Computed values

Ca2PdP3 [Fmmm]
functional: DFT (r2SCAN)
lightness (L*): 68
CIELAB a*: 0.00
b* value: -5
chroma C*: 5

LaRhPdIn2 [P4/nmm]
functional: DFT (r2SCAN)
lightness (L*): 79
CIELAB a*: -2
b* value: 7
chroma C*: 7

Mg8PdIn2 [Immm]
functional: DFT (r2SCAN)
lightness (L*): 90
CIELAB a*: 0.00
b* value: -1
chroma C*: 1

BaCaGe4 [Immm]
functional: DFT (r2SCAN)
lightness (L*): 69
CIELAB a*: 0.00
b* value: -7
chroma C*: 7

HfNb2In [P4/mmm]
functional: DFT (r2SCAN)
lightness (L*): 80
CIELAB a*: 0.00
b* value: -1
chroma C*: 1

SrCaLa2Co [P4/mmm]
functional: DFT (r2SCAN)
lightness (L*): 78
CIELAB a*: -1
b* value: -1
chroma C*: 1

La2MgPd2 [P4/mbm]
functional: DFT (r2SCAN)
lightness (L*): 77
CIELAB a*: 0.00
b* value: 6
chroma C*: 6

CaPdN [P4_2/mmc]
functional: DFT (r2SCAN)
lightness (L*): 64
CIELAB a*: 7
b* value: 5
chroma C*: 9

Ca2AuZn5 [Cmcm]
functional: DFT (r2SCAN)
lightness (L*): 89
CIELAB a*: 0.00
b* value: 3
chroma C*: 3

Sr5In4 [C2/m]
functional: DFT (r2SCAN)
lightness (L*): 78
CIELAB a*: -2
b* value: 8
chroma C*: 8

Ti2AlO [P63/mmc]
functional: DFT (r2SCAN)
lightness (L*): 78
CIELAB a*: 1
b* value: 0.00
chroma C*: 1

AgCu2TeS [P2_1/m]
functional: DFT (r2SCAN)
lightness (L*): 54
CIELAB a*: -9
b* value: -7
chroma C*: 12